{"compound": "Pr2Co15Al2", "space_group": "R-3m", "method": "r2SCAN", "energy above the ground-state hull [meV per atom]": 61, "electronic DOS g(EF) [per eV per atom]": 0.67, "γ_bare [mJ/(mol K²)]": 30.0, "ρ [g/cm³]": 8.02, "non-4f contribution to the total magnetic moment [μB per formula unit]": 23.59}
{"compound": "Cu3Mg4Rh", "space_group": "P4/mmm", "method": "r2SCAN", "energy above the ground-state hull [meV per atom]": 59, "cohesive energy (E_coh) [eV per atom]": 3.18, "electronic DOS g(EF) [per eV per atom]": 0.42, "γ_bare [mJ/(mol K²)]": 7.92, "ρ [g/cm³]": 5.40}
{"compound": "IrSb5Y10", "space_group": "Pmc2_1", "method": "r2SCAN+rVV10", "energy above the ground-state hull [meV per atom]": 9, "cohesive energy (E_coh) [eV per atom]": 5.14, "electronic DOS g(EF) [per eV per atom]": 0.61, "γ_bare [mJ/(mol K²)]": 23.0, "ρ [g/cm³]": 6.38, "spin-orbit-corrected formation energy per atom [eV per atom]": -1.076}
{"compound": "Ca2Ga6Ir", "space_group": "C2/m", "method": "r2SCAN", "energy above the ground-state hull [meV per atom]": 65, "cohesive energy (E_coh) [eV per atom]": 3.68, "electronic DOS g(EF) [per eV per atom]": 0.25, "γ_bare [mJ/(mol K²)]": 5.40, "ρ [g/cm³]": 6.85, "spin-orbit-corrected formation energy per atom [eV per atom]": -0.531}
{"compound": "CrNbS4", "space_group": "P2/m", "method": "r2SCAN+rVV10", "energy above the ground-state hull [meV per atom]": 53, "cohesive energy (E_coh) [eV per atom]": 4.83, "electronic DOS g(EF) [per eV per atom]": 0.12, "γ_bare [mJ/(mol K²)]": 1.68, "ρ [g/cm³]": 3.85}
{"compound": "C2FY4", "space_group": "Imma", "method": "r2SCAN", "energy above the ground-state hull [meV per atom]": 39, "cohesive energy (E_coh) [eV per atom]": 5.85, "electronic DOS g(EF) [per eV per atom]": 0.40, "γ_bare [mJ/(mol K²)]": 6.58, "ρ [g/cm³]": 4.98}
{"compound": "Al4Sc3", "space_group": "Immm", "method": "r2SCAN", "energy above the ground-state hull [meV per atom]": 35, "cohesive energy (E_coh) [eV per atom]": 4.24, "electronic DOS g(EF) [per eV per atom]": 0.51, "γ_bare [mJ/(mol K²)]": 8.47, "ρ [g/cm³]": 2.99}
{"compound": "HfLaZn2", "space_group": "P4/mmm", "method": "r2SCAN", "energy above the ground-state hull [meV per atom]": 86, "cohesive energy (E_coh) [eV per atom]": 3.53, "electronic DOS g(EF) [per eV per atom]": 0.70, "γ_bare [mJ/(mol K²)]": 6.56, "ρ [g/cm³]": 8.66, "spin-orbit-corrected formation energy per atom [eV per atom]": -0.223}
{"compound": "C2SSbY4", "space_group": "P-6m2", "method": "r2SCAN", "energy above the ground-state hull [meV per atom]": 75, "cohesive energy (E_coh) [eV per atom]": 5.81, "electronic DOS g(EF) [per eV per atom]": 0.15, "γ_bare [mJ/(mol K²)]": 2.88, "ρ [g/cm³]": 5.36, "spin-orbit-corrected formation energy per atom [eV per atom]": -1.163}
{"compound": "Au2InY3", "space_group": "P4/mmm", "method": "r2SCAN", "energy above the ground-state hull [meV per atom]": 33, "cohesive energy (E_coh) [eV per atom]": 4.42, "electronic DOS g(EF) [per eV per atom]": 0.60, "γ_bare [mJ/(mol K²)]": 8.52, "ρ [g/cm³]": 8.86, "spin-orbit-corrected formation energy per atom [eV per atom]": -0.835}
{"compound": "In6IrSr", "space_group": "P4/mmm", "method": "r2SCAN", "energy above the ground-state hull [meV per atom]": 23, "cohesive energy (E_coh) [eV per atom]": 3.28, "electronic DOS g(EF) [per eV per atom]": 0.32, "γ_bare [mJ/(mol K²)]": 6.08, "ρ [g/cm³]": 7.84, "spin-orbit-corrected formation energy per atom [eV per atom]": -0.365}
{"compound": "C6Sc3Ta2W", "space_group": "C2/m", "method": "r2SCAN", "energy above the ground-state hull [meV per atom]": 0.0, "cohesive energy (E_coh) [eV per atom]": 7.52, "electronic DOS g(EF) [per eV per atom]": 0.19, "γ_bare [mJ/(mol K²)]": 5.3, "ρ [g/cm³]": 9.08, "spin-orbit-corrected formation energy per atom [eV per atom]": -0.711}
{"compound": "Y2Pt7Al12", "space_group": "P-6", "method": "r2SCAN", "energy above the ground-state hull [meV per atom]": 22, "cohesive energy (E_coh) [eV per atom]": 5.41, "electronic DOS g(EF) [per eV per atom]": 0.19, "γ_bare [mJ/(mol K²)]": 9.5, "ρ [g/cm³]": 8.84, "spin-orbit-corrected formation energy per atom [eV per atom]": -1.056}
{"compound": "Ti2AgN", "space_group": "Pmmn", "method": "r2SCAN", "energy above the ground-state hull [meV per atom]": 36, "cohesive energy (E_coh) [eV per atom]": 5.31, "electronic DOS g(EF) [per eV per atom]": 0.31, "γ_bare [mJ/(mol K²)]": 2.96, "ρ [g/cm³]": 6.73}
{"compound": "BiSe4Tl3", "space_group": "R-3m", "method": "r2SCAN+rVV10", "energy above the ground-state hull [meV per atom]": 19, "cohesive energy (E_coh) [eV per atom]": 2.97, "electronic DOS g(EF) [per eV per atom]": 0.03, "γ_bare [mJ/(mol K²)]": 0.48, "ρ [g/cm³]": 8.31, "spin-orbit-corrected formation energy per atom [eV per atom]": -0.346}
{"compound": "Mo4Sc3", "space_group": "I4/mmm", "method": "r2SCAN", "energy above the ground-state hull [meV per atom]": 35, "cohesive energy (E_coh) [eV per atom]": 4.91, "electronic DOS g(EF) [per eV per atom]": 0.83, "γ_bare [mJ/(mol K²)]": 13.72, "ρ [g/cm³]": 6.59}
{"compound": "B6HfNb2", "space_group": "P6/mmm", "method": "r2SCAN", "energy above the ground-state hull [meV per atom]": 5, "cohesive energy (E_coh) [eV per atom]": 7.12, "electronic DOS g(EF) [per eV per atom]": 0.25, "γ_bare [mJ/(mol K²)]": 5.22, "ρ [g/cm³]": 8.39, "spin-orbit-corrected formation energy per atom [eV per atom]": -0.857}
{"compound": "As2InSc6Se3", "space_group": "C2/m", "method": "r2SCAN", "energy above the ground-state hull [meV per atom]": 71, "cohesive energy (E_coh) [eV per atom]": 4.83, "electronic DOS g(EF) [per eV per atom]": 0.34, "γ_bare [mJ/(mol K²)]": 9.5, "ρ [g/cm³]": 5.02}
{"compound": "Ge4Pd4Y3", "space_group": "Immm", "method": "r2SCAN", "energy above the ground-state hull [meV per atom]": 34, "cohesive energy (E_coh) [eV per atom]": 4.95, "electronic DOS g(EF) [per eV per atom]": 0.55, "γ_bare [mJ/(mol K²)]": 14.2, "ρ [g/cm³]": 7.66}
{"compound": "RbKIn2Pb2", "space_group": "P4mm", "method": "r2SCAN", "energy above the ground-state hull [meV per atom]": 2, "cohesive energy (E_coh) [eV per atom]": 2.31, "electronic DOS g(EF) [per eV per atom]": 0.21, "γ_bare [mJ/(mol K²)]": 2.88, "ρ [g/cm³]": 5.84, "spin-orbit-corrected formation energy per atom [eV per atom]": -0.329}
{"compound": "Ag4Al3", "space_group": "Cm", "method": "r2SCAN", "energy above the ground-state hull [meV per atom]": 29, "cohesive energy (E_coh) [eV per atom]": 3.20, "electronic DOS g(EF) [per eV per atom]": 0.32, "γ_bare [mJ/(mol K²)]": 5.32, "ρ [g/cm³]": 7.39}
{"compound": "N4OTi8", "space_group": "P-4m2", "method": "r2SCAN", "energy above the ground-state hull [meV per atom]": 53, "cohesive energy (E_coh) [eV per atom]": 6.27, "electronic DOS g(EF) [per eV per atom]": 0.60, "γ_bare [mJ/(mol K²)]": 18.3, "ρ [g/cm³]": 5.05}
{"compound": "Mg4Pd15Sb", "space_group": "P4/mmm", "method": "r2SCAN", "energy above the ground-state hull [meV per atom]": 11, "cohesive energy (E_coh) [eV per atom]": 4.00, "electronic DOS g(EF) [per eV per atom]": 0.77, "γ_bare [mJ/(mol K²)]": 36.2, "ρ [g/cm³]": 9.79, "spin-orbit-corrected formation energy per atom [eV per atom]": -0.449}
{"compound": "In4MnPd5", "space_group": "P4/mmm", "method": "r2SCAN", "energy above the ground-state hull [meV per atom]": 18, "cohesive energy (E_coh) [eV per atom]": 3.88, "electronic DOS g(EF) [per eV per atom]": 0.35, "γ_bare [mJ/(mol K²)]": 8.3, "ρ [g/cm³]": 10.25}
{"compound": "AuN3Y4", "space_group": "P6_3/mmc", "method": "r2SCAN", "energy above the ground-state hull [meV per atom]": 107, "cohesive energy (E_coh) [eV per atom]": 5.89, "electronic DOS g(EF) [per eV per atom]": 0.24, "γ_bare [mJ/(mol K²)]": 4.56, "ρ [g/cm³]": 7.27, "spin-orbit-corrected formation energy per atom [eV per atom]": -1.604}
{"compound": "NiRhGa2", "space_group": "P4/mmm", "method": "r2SCAN", "energy above the ground-state hull [meV per atom]": 66, "cohesive energy (E_coh) [eV per atom]": 4.44, "electronic DOS g(EF) [per eV per atom]": 0.35, "γ_bare [mJ/(mol K²)]": 3.24, "ρ [g/cm³]": 9.71}
{"compound": "GeSe8V4", "space_group": "Imm2", "method": "r2SCAN", "energy above the ground-state hull [meV per atom]": 4, "cohesive energy (E_coh) [eV per atom]": 4.13, "electronic DOS g(EF) [per eV per atom]": 0.39, "γ_bare [mJ/(mol K²)]": 12.0, "ρ [g/cm³]": 5.38, "lab value": "GeSe8V4 (cubic, F-43m): density = 5.787 g/cm³ (calculated from X-ray cell)"}
{"compound": "Mg3Pd4Ti", "space_group": "P4/mmm", "method": "r2SCAN", "energy above the ground-state hull [meV per atom]": 7, "cohesive energy (E_coh) [eV per atom]": 3.95, "electronic DOS g(EF) [per eV per atom]": 0.60, "γ_bare [mJ/(mol K²)]": 11.28, "ρ [g/cm³]": 7.15}
{"compound": "IrMg2Y", "space_group": "Pnma", "method": "r2SCAN", "energy above the ground-state hull [meV per atom]": 20, "cohesive energy (E_coh) [eV per atom]": 4.18, "electronic DOS g(EF) [per eV per atom]": 0.61, "γ_bare [mJ/(mol K²)]": 5.72, "ρ [g/cm³]": 6.42, "spin-orbit-corrected formation energy per atom [eV per atom]": -0.503}
{"compound": "BiCr2O8Pt", "space_group": "Cmmm", "method": "r2SCAN+U", "energy above the ground-state hull [meV per atom]": 75, "electronic DOS g(EF) [per eV per atom]": 0.13, "γ_bare [mJ/(mol K²)]": 3.8, "ρ [g/cm³]": 7.99, "spin-orbit-corrected formation energy per atom [eV per atom]": -1.453}
{"compound": "Co4ZnZr5", "space_group": "P4/mmm", "method": "r2SCAN", "energy above the ground-state hull [meV per atom]": 7, "cohesive energy (E_coh) [eV per atom]": 5.19, "electronic DOS g(EF) [per eV per atom]": 0.44, "γ_bare [mJ/(mol K²)]": 10.4, "ρ [g/cm³]": 7.43}
{"compound": "GeMn3", "space_group": "Pm-3n", "method": "r2SCAN", "energy above the ground-state hull [meV per atom]": 74, "cohesive energy (E_coh) [eV per atom]": 3.47, "electronic DOS g(EF) [per eV per atom]": 0.57, "γ_bare [mJ/(mol K²)]": 5.40, "ρ [g/cm³]": 7.04, "lab value": "GeMn3 (phase not stated): Sommerfeld coefficient = 22.48 mJ/(mol K²) (single crystal, fit over 2-15 K, low-temperature specific heat)"}